Simulation summary

At the r2SCAN+rVV10 level, amorphous Zn0.4B0.24Ge0.18Si0.18O1.48 (remark: a learned potential made the glass) shows a harmonic heat capacity (500 K) of 0.720 J/(g K) and a harmonic heat capacity (600 K) of 0.758 J/(g K).
According to r2SCAN+rVV10, amorphous Si0.4La0.37Al0.23O1.7 (remark: a learned potential made the glass) has a harmonic heat capacity (500 K) of 0.593 J/(g K) and a harmonic heat capacity (600 K) of 0.621 J/(g K).
According to r2SCAN+rVV10, amorphous Te0.83Sb0.17 (remark: a learned potential made the glass) has a harmonic heat capacity (100 K) of 0.170 J/(g K), a harmonic heat capacity (150 K) of 0.184 J/(g K), a harmonic heat capacity (200 K) of 0.189 J/(g K), a harmonic heat capacity (250 K) of 0.192 J/(g K), a harmonic heat capacity (300 K) of 0.193 J/(g K) and a harmonic heat capacity (400 K) of 0.195 J/(g K).
According to r2SCAN+rVV10, amorphous Si0.69Zn0.31O1.69 (remark: a learned potential made the glass) has a harmonic heat capacity (100 K) of 0.262 J/(g K), a harmonic heat capacity (150 K) of 0.386 J/(g K), a harmonic heat capacity (200 K) of 0.488 J/(g K), a harmonic heat capacity (250 K) of 0.572 J/(g K), a harmonic heat capacity (300 K) of 0.642 J/(g K) and a harmonic heat capacity (400 K) of 0.746 J/(g K).
According to r2SCAN, amorphous N0.5Ta0.36Si0.14 (remark: a learned potential made the glass) has a harmonic heat capacity (100 K) of 0.108 J/(g K), a harmonic heat capacity (150 K) of 0.155 J/(g K), a harmonic heat capacity (200 K) of 0.192 J/(g K), a harmonic heat capacity (250 K) of 0.221 J/(g K), a harmonic heat capacity (300 K) of 0.243 J/(g K) and a harmonic heat capacity (400 K) of 0.272 J/(g K).
According to r2SCAN+rVV10, amorphous Ti0.55Ta0.45O2.23 (remark: a learned potential made the glass) has a harmonic heat capacity (100 K) of 0.161 J/(g K), a harmonic heat capacity (150 K) of 0.248 J/(g K), a harmonic heat capacity (200 K) of 0.317 J/(g K), a harmonic heat capacity (250 K) of 0.370 J/(g K), a harmonic heat capacity (300 K) of 0.409 J/(g K) and a harmonic heat capacity (400 K) of 0.461 J/(g K).
At the r2SCAN+rVV10 level, amorphous aluminum barium strontium oxynitride (Al0.76Ba0.12Sr0.12O0.824N0.37) (remark: a learned potential made the glass) shows a harmonic heat capacity (100 K) of 0.207 J/(g K), a harmonic heat capacity (150 K) of 0.325 J/(g K), a harmonic heat capacity (200 K) of 0.425 J/(g K), a harmonic heat capacity (250 K) of 0.507 J/(g K), a harmonic heat capacity (300 K) of 0.570 J/(g K) and a harmonic heat capacity (400 K) of 0.657 J/(g K).
According to r2SCAN+rVV10, amorphous aluminum silicon hafnium lanthanum oxynitride (Al0.7Si0.14Hf0.09La0.07O1.256N0.239) (remark: a learned potential made the glass) has a harmonic heat capacity (500 K) of 0.721 J/(g K) and a harmonic heat capacity (600 K) of 0.759 J/(g K).
According to r2SCAN+rVV10, amorphous HfSiOx (Hf:Si = 64:36) (remark: a learned potential made the glass) has a harmonic heat capacity (100 K) of 0.136 J/(g K), a harmonic heat capacity (150 K) of 0.204 J/(g K), a harmonic heat capacity (200 K) of 0.258 J/(g K), a harmonic heat capacity (250 K) of 0.300 J/(g K), a harmonic heat capacity (300 K) of 0.333 J/(g K) and a harmonic heat capacity (400 K) of 0.379 J/(g K).
At the r2SCAN+rVV10 level, amorphous Si87K13 oxide (remark: a learned potential made the glass) shows a harmonic heat capacity (500 K) of 0.948 J/(g K) and a harmonic heat capacity (600 K) of 1.01 J/(g K).
According to r2SCAN+rVV10, a-Si0.83La0.17OxNy (N/(N+O) = 0.47) (remark: a learned potential made the glass) has a harmonic heat capacity (100 K) of 0.186 J/(g K), a harmonic heat capacity (150 K) of 0.299 J/(g K), a harmonic heat capacity (200 K) of 0.397 J/(g K), a harmonic heat capacity (250 K) of 0.480 J/(g K), a harmonic heat capacity (300 K) of 0.550 J/(g K) and a harmonic heat capacity (400 K) of 0.654 J/(g K).
At the r2SCAN+rVV10 level, amorphous SnGeOx (Sn:Ge = 70:30) (remark: a learned potential made the glass) shows a harmonic heat capacity (100 K) of 0.167 J/(g K), a harmonic heat capacity (150 K) of 0.249 J/(g K), a harmonic heat capacity (200 K) of 0.315 J/(g K), a harmonic heat capacity (250 K) of 0.365 J/(g K), a harmonic heat capacity (300 K) of 0.402 J/(g K) and a harmonic heat capacity (400 K) of 0.452 J/(g K).
According to r2SCAN+rVV10, amorphous Ta0.71Y0.29O2.21 (remark: a learned potential made the glass) has a harmonic heat capacity (100 K) of 0.140 J/(g K), a harmonic heat capacity (150 K) of 0.204 J/(g K), a harmonic heat capacity (200 K) of 0.252 J/(g K), a harmonic heat capacity (250 K) of 0.289 J/(g K), a harmonic heat capacity (300 K) of 0.317 J/(g K) and a harmonic heat capacity (400 K) of 0.353 J/(g K).
According to r2SCAN+rVV10, amorphous Si70Ba20Y10 oxynitride with 16% N (remark: a learned potential made the glass) has a harmonic heat capacity (500 K) of 0.656 J/(g K) and a harmonic heat capacity (600 K) of 0.693 J/(g K).
According to r2SCAN+rVV10, amorphous As0.46Se0.34Ge0.2 (remark: a learned potential made the glass) has a harmonic heat capacity (100 K) of 0.219 J/(g K), a harmonic heat capacity (150 K) of 0.267 J/(g K), a harmonic heat capacity (200 K) of 0.291 J/(g K), a harmonic heat capacity (250 K) of 0.303 J/(g K), a harmonic heat capacity (300 K) of 0.311 J/(g K) and a harmonic heat capacity (400 K) of 0.318 J/(g K).
According to r2SCAN+rVV10, amorphous Zr0.44Hf0.25Ti0.25Ta0.06O2.03 (remark: a learned potential made the glass) has a harmonic heat capacity (500 K) of 0.479 J/(g K) and a harmonic heat capacity (600 K) of 0.495 J/(g K).
According to r2SCAN+rVV10, amorphous Si (2.285 g/cc) (remark: a learned potential made the glass) has a harmonic heat capacity (100 K) of 0.296 J/(g K), a harmonic heat capacity (150 K) of 0.463 J/(g K), a harmonic heat capacity (200 K) of 0.585 J/(g K), a harmonic heat capacity (250 K) of 0.667 J/(g K), a harmonic heat capacity (300 K) of 0.722 J/(g K) and a harmonic heat capacity (400 K) of 0.787 J/(g K).
According to r2SCAN+rVV10, amorphous Al0.56Zr0.39Hf0.05O1.72 (remark: a learned potential made the glass) has a harmonic heat capacity (100 K) of 0.181 J/(g K), a harmonic heat capacity (150 K) of 0.301 J/(g K), a harmonic heat capacity (200 K) of 0.402 J/(g K), a harmonic heat capacity (250 K) of 0.482 J/(g K), a harmonic heat capacity (300 K) of 0.542 J/(g K) and a harmonic heat capacity (400 K) of 0.623 J/(g K).
At the r2SCAN+rVV10 level, amorphous Si0.55Ca0.2Zr0.17B0.08O1.76 (remark: a learned potential made the glass) shows a harmonic heat capacity (500 K) of 0.826 J/(g K) and a harmonic heat capacity (600 K) of 0.872 J/(g K).
According to r2SCAN+rVV10, amorphous Ti0.66Hf0.19Y0.15O1.93 (remark: a learned potential made the glass) has a harmonic heat capacity (100 K) of 0.185 J/(g K), a harmonic heat capacity (150 K) of 0.293 J/(g K), a harmonic heat capacity (200 K) of 0.379 J/(g K), a harmonic heat capacity (250 K) of 0.444 J/(g K), a harmonic heat capacity (300 K) of 0.492 J/(g K) and a harmonic heat capacity (400 K) of 0.553 J/(g K).
According to r2SCAN+rVV10, amorphous Sn0.46In0.27Hf0.16Ga0.11O1.81 (remark: a learned potential made the glass) has a harmonic heat capacity (100 K) of 0.151 J/(g K), a harmonic heat capacity (150 K) of 0.224 J/(g K), a harmonic heat capacity (200 K) of 0.281 J/(g K), a harmonic heat capacity (250 K) of 0.323 J/(g K), a harmonic heat capacity (300 K) of 0.354 J/(g K) and a harmonic heat capacity (400 K) of 0.394 J/(g K).
At the r2SCAN+rVV10 level, amorphous silicon magnesium oxynitride (Si0.6Mg0.4O0.702N0.598) (remark: a learned potential made the glass) shows a harmonic heat capacity (500 K) of 1.01 J/(g K) and a harmonic heat capacity (600 K) of 1.07 J/(g K).
At the r2SCAN+rVV10 level, amorphous Al0.45Sr0.33Hf0.22O1.45 (remark: a learned potential made the glass) shows a harmonic heat capacity (100 K) of 0.185 J/(g K), a harmonic heat capacity (150 K) of 0.271 J/(g K), a harmonic heat capacity (200 K) of 0.339 J/(g K), a harmonic heat capacity (250 K) of 0.392 J/(g K), a harmonic heat capacity (300 K) of 0.431 J/(g K) and a harmonic heat capacity (400 K) of 0.485 J/(g K).
According to r2SCAN+rVV10, amorphous La59Si36Al5 oxynitride with 21% N (remark: a learned potential made the glass) has a harmonic heat capacity (100 K) of 0.181 J/(g K), a harmonic heat capacity (150 K) of 0.258 J/(g K), a harmonic heat capacity (200 K) of 0.316 J/(g K), a harmonic heat capacity (250 K) of 0.360 J/(g K), a harmonic heat capacity (300 K) of 0.393 J/(g K) and a harmonic heat capacity (400 K) of 0.440 J/(g K).
According to r2SCAN+rVV10, amorphous Ta63Al24La13 oxide (remark: a learned potential made the glass) has a harmonic heat capacity (100 K) of 0.140 J/(g K), a harmonic heat capacity (150 K) of 0.206 J/(g K), a harmonic heat capacity (200 K) of 0.258 J/(g K), a harmonic heat capacity (250 K) of 0.299 J/(g K), a harmonic heat capacity (300 K) of 0.329 J/(g K) and a harmonic heat capacity (400 K) of 0.370 J/(g K).
At the r2SCAN+rVV10 level, amorphous silicon calcium boron oxynitride (Si0.51Ca0.39B0.1O1.174N0.258) (remark: a learned potential made the glass) shows a harmonic heat capacity (500 K) of 0.928 J/(g K) and a harmonic heat capacity (600 K) of 0.979 J/(g K).
According to r2SCAN, amorphous Co0.66B0.18Hf0.16 (remark: a learned potential made the glass) has a harmonic heat capacity (100 K) of 0.179 J/(g K), a harmonic heat capacity (150 K) of 0.241 J/(g K), a harmonic heat capacity (200 K) of 0.277 J/(g K), a harmonic heat capacity (250 K) of 0.300 J/(g K), a harmonic heat capacity (300 K) of 0.315 J/(g K) and a harmonic heat capacity (400 K) of 0.332 J/(g K).
At the r2SCAN+rVV10 level, amorphous Se0.57Ge0.25Sb0.18 (remark: a learned potential made the glass) shows a harmonic heat capacity (500 K) of 0.288 J/(g K) and a harmonic heat capacity (600 K) of 0.290 J/(g K).
According to r2SCAN+rVV10, amorphous Zr65Ti22Bi13 oxide (remark: a learned potential made the glass) has a harmonic heat capacity (500 K) of 0.514 J/(g K) and a harmonic heat capacity (600 K) of 0.531 J/(g K).
At the r2SCAN+rVV10 level, amorphous Ti0.65Bi0.2Pb0.15O1.75 (remark: a learned potential made the glass) shows a harmonic heat capacity (500 K) of 0.466 J/(g K) and a harmonic heat capacity (600 K) of 0.481 J/(g K).
According to r2SCAN+rVV10, amorphous Te0.43Ge0.4As0.1S0.07 (remark: a learned potential made the glass) has a harmonic heat capacity (500 K) of 0.262 J/(g K) and a harmonic heat capacity (600 K) of 0.263 J/(g K).
At the r2SCAN level, amorphous Fe0.57B0.22Ni0.14Si0.07 (remark: a learned potential made the glass) shows a harmonic heat capacity (100 K) of 0.230 J/(g K), a harmonic heat capacity (150 K) of 0.336 J/(g K), a harmonic heat capacity (200 K) of 0.403 J/(g K), a harmonic heat capacity (250 K) of 0.446 J/(g K), a harmonic heat capacity (300 K) of 0.475 J/(g K) and a harmonic heat capacity (400 K) of 0.508 J/(g K).